First-principles data

When InLaO (P4/nmm, no. 129) is calculated with HSE06, the unit-cell volume is 143.7 Å³ and the number of atoms in the cell is 6.
We ran HSE06 on ZrLu2Ba2O7 (C2/m, no. 12) and found that its unit-cell volume is 359.5 Å³, its number of formula units Z is 2 and its volume per atom is 14.98 Å³.
When ScCd3Ag4 (Im-3m) is calculated with PET-MAD-S 1.6 (machine-learned potential), the unit-cell volume (16 atoms) is 304.7 Å³.
When HgCdSeTe (P-4m2) is calculated with r²SCAN, the unit-cell volume is 258.0 Å³ and the number of formula units Z is 2.